{"formula": "Y4SbP2", "sg": "Cmcm", "xc": "r²SCAN+rVV10", "volume [Å³ per atom]": 25.8}